r2SCAN gives Ga7P2As3Sb2 (space group R3m) (remark: without LO-TO splitting) a highest phonon wavenumber at q = 0 (without LO–TO splitting) of 362 cm-1.

rVV10 gives palladium nickel telluride (PdNiTe₄) (space group P2/m) ([001], [010] shear strain component = +6.75%) (remark: without LO-TO splitting) a highest phonon wavenumber at q = 0 (without LO–TO splitting) of 194 cm-1.

r2SCAN predicts that Sr₃B₆O₁₁F₂ (space group P2₁) (remark: without LO-TO splitting) has a highest phonon wavenumber at q = 0 (without LO–TO splitting) of 1446 cm-1.

r2SCAN gives ThOTe (space group P4/nmm) (remark: without LO-TO splitting) a highest phonon wavenumber at q = 0 (without LO–TO splitting) of 463 cm-1.